DFT results

## rhombohedral KNbO3 (R3m), holes
HSE06 + spin-orbit coupling results
highest power factor over relaxation time (300 K): 39 ×10¹⁰ W/(m K² s)
highest power factor over relaxation time (600 K): 71 ×10¹⁰ W/(m K² s)
highest power factor over relaxation time (900 K): 94 ×10¹⁰ W/(m K² s)